| Formula | Symmetry | Theory | Remark | Bulk over shear modulus | Longitudinal sound speed [km/s] | Transverse sound speed [km/s] | Mean sound speed [km/s] | Debye temperature [K] | Minimum lattice thermal conductivity [W/(m K)] |
|---|---|---|---|---|---|---|---|---|---|
| HfZrPt | #123 | DFT (r2SCAN) | metallic, and in good metals electrons carry most of the heat | 2.41 | 4.26 | 2.20 | 2.46 | 272 | 0.66 |